{"formula": "trigonal Li2Pt3Al6", "sg": "P-3m1, no. 164", "xc": "r2SCAN", "density ρ [g/cm³]": 7.78, "formation energy ΔEcp relative to the most competing phases [meV atom⁻¹]": -1, "cohesion energy [eV atom⁻¹]": 4.72, "density of states at the Fermi level [per eV per atom]": 0.27}
{"formula": "rhombohedral ScSn3Cl9", "sg": "R-3, no. 148", "xc": "r2SCAN+rVV10", "density ρ [g/cm³]": 3.33, "formation energy ΔEcp relative to the most competing phases [meV atom⁻¹]": 33, "cohesion energy [eV atom⁻¹]": 3.61}